As measured, BeO (bromellite, P63mc) at ambient pressure has a highest zone-centre phonon of 1097 cm⁻¹ (Raman). According to Tersoff (force field), cubic beryllium oxide (BeO) (Pm-3n, no. 223) (at p = 5 GPa) (remark: without LO-TO splitting) has a highest-frequency Γ mode without LO–TO splitting of 1274 cm^-1.
According to r2SCAN, hexagonal lithium carbonate (Li2CO3) (P63/mcm, no. 193) has a mean Bader atomic volume of lithium of 3.0 Å^3, a mean Bader atomic volume of carbon of 2.6 Å^3 and a mean Bader atomic volume of oxygen of 13.2 Å^3.